Computed values

r2SCAN run on Zr2O3S [Pcca] finished: total magnetic moment = 0.00 μB/formula unit
r2SCAN run on hexagonal BaZnTi2N4 [P-62c, hexagonal] finished: total spin moment = 0.00 μB per formula unit